Computed values

formula, symmetry, case, method, remark, result
LuCuO3, Pm-3m, -, TM, -, electronic DOS in a window of about ±0.2 eV centered on the Fermi energy 0.203 states/eV per atom
Cs2Se, Pnma, at 300 K, r²SCAN+rVV10, -, cubic anharmonic force as a percentage of the harmonic force at classical thermal displacements 28; percent of heat-carrying phonon scattering due to four-phonon processes 18; coherence contribution to lattice thermal conductivity in percent 27
trigonal Al3Cu2Ag, P-3m1, -, HSE06, without LO-TO splitting, top zone-centre optical mode 298 cm⁻¹
BaSrGa4O8, Imm2, -, r²SCAN, -, "spontaneous polarization Ps 84.9 μC cm⁻²; barrier height for polarisation switching, upper bound 97.8 meV per atom; upper limit on the depth of the polar energy well 97.8 meV per atom; upper limit of the intrinsic coercive field 31.7 MV/cm; nonpolar reference energy per atom above the polar state 97.8 meV per atom"
monoclinic Ga4In8Sb5P7, C2, -, r²SCAN+rVV10, -, "orientationally averaged effective hole mass (harmonic average) 0.094 m0; energy of mixing ΔE_mix (reference states: In2GaP3 and In2GaSb3, both in space group P-4m2) 48.45 meV per atom"
CsDyMnS3, Cmcm, -, HSE06, 4f levels left out, calculated electronic band gap 3.13 eV
Tl3BS4, C2, -, r²SCAN shifted to the HSE06 gap with spin–orbit coupling, -, calculated absorption onset relative to the band gap 0.25 eV; photon energy hν at the 10 per micron onset of direct absorption 2.20 eV; coefficient of direct absorption for 589 nm light 5.2 per μm; ideal solar cell efficiency for a 0.5 μm thick absorber with direct absorption only 18.9 %
tetragonal Rh2YCa, P4/mmm, -, r²SCAN, -, "color coordinate L* 76; CIELAB a* (+ red, − green) 0.00; colour coordinate b* 13; C* (CIELAB color) 13"
trigonal CaAg2Rb3F9, P-3m1, -, r²SCAN, -, magnetic moment per atom 0.00 Bohr magnetons per atom
tetragonal InIrNi2B, P4/mmm, -, r²SCAN, -, bulk modulus K 197 GPa
gamma′-AlNi3, -, T = 300 K, r²SCAN, -, Λ_median of heat-carrying phonons 24 nm; median group speed of heat-conducting phonon modes 3.3 km s⁻¹; median relaxation time τ of the heat carriers 6.1 ps
tetragonal ZnCs3Cl5, I4/mcm, -, r²SCAN+rVV10, -, E_above_hull 0.0 meV per atom; E_coh 3.29 eV per atom; density 3.58 g/cm³